Simulation summary

[a hydrogen-like model (on r2SCAN's band mass)] Ba2IrNbO6 (space group Fm-3m), K on Ba's site (remark: a hydrogen-like estimate): dopant acceptor level above the valence-band top = 0.07 eV, defect's deepest level, from the nearer band edge = 0.07 eV
[a hydrogen-like model (on r2SCAN+rVV10's band mass)] Ta₃O₇I (space group Cmcm, orthorhombic), Zr substitutional on Ta (remark: a hydrogen-like estimate): dopant acceptor level above the valence-band top = 0.00 eV, defect's deepest level, from the nearer band edge = 0.00 eV